compound & symmetry & method & result \\
\hline
SbSeCl & P21/m & MACE-MPA-0+D3(BJ) (machine-learned potential) & volume of the conventional unit cell 170.6 Å³; number of formula units Z 2 \\
CsRb3F4 & Pm-3m & r²SCAN+rVV10 & cell volume V 185.0 Å³; number of atoms in the cell 8; volume per atom 23.12 Å³ \\